Computed values

Task: estimate the rVV10 result for monoclinic ordered W0.2Mo0.8S0.8Se1.2 (Cm, monoclinic).
Answer: B0 51 GPa

Q: What does r²SCAN give for orthorhombic Ga2Zr5Si2 (Cmce, orthorhombic) (remark: elastically unstable)?
A: The elastic stiffness constant C11 is 226 GPa, the elastic stiffness constant C12 is 62.6 GPa, the elastic stiffness constant C13 is 69.6 GPa, the elastic stiffness constant C22 is 227 GPa, the elastic stiffness constant C23 is 68.2 GPa and the elastic stiffness constant C33 is 235 GPa.

Q: What does mTASK give for ZrCr2Se8 (P-3m1) (on the lattice of ZrMo2Se8) (remark: doubtful: so small a gap may close between the k-points)?
A: The computed Eg is 0.04 eV.

Q: What does r²SCAN give for triclinic Al6Ni4PtIr (P1, triclinic)?
A: The mean density of states in a window of roughly ±0.4 eV centred on EF is 0.372 states/eV per atom.

Task: estimate the r²SCAN with HSE06 band edges result for Li on Sr's site in Sr2TiO(PO4)2 (Cc) (site 4a at 0 0.38 0.5, in the growth that favours it most) (remark: further charges may be stable).
Answer: energy of defect formation with the Fermi level at the gap centre 1.14 eV

Q: What does r²SCAN give for monoclinic ZnBa3Ge3 (C2/m, monoclinic)?
A: The volume per atom is 29.8 A^3/atom.

Task: estimate the r²SCAN result for Cu2NiS3 (Imm2).
Answer: Cu 3d PDOS at EF (states/eV/Cu atom) 0.51, Ni 3d PDOS at EF (states/eV/Ni atom) 0.86 and S 3p PDOS at EF (states/eV/S atom) 0.70

Task: estimate the r²SCAN result for monoclinic ordered In1.5Al0.5SbTe3 (C2/m, monoclinic).
Answer: B0 32 GPa

Q: What does r²SCAN+rVV10 give for monoclinic InZnBa2N (P21/m, monoclinic)?
A: The 450 nm reflectance is 33 %, the 550 nm reflectance is 44 %, the 633 nm reflectance is 34 % and the 650 nm reflectance is 33 %.

Task: estimate the HSE06 result for the (010) facet of monoclinic Ag2SiTe3 (P21/c, monoclinic) (7.3 Å thin film).
Answer: computed Eg 0.91 eV

Task: estimate the r²SCAN result for chalcopyrite ZnSnP2 (I-42d) (at 2 GPa).
Answer: volume per atom 22.0 A^3/atom

Q: What does SCAN give for Mg15Bi (P-6m2)?
A: The mean density of states in a window of roughly ±0.4 eV centred on EF is 0.416 states/eV per atom.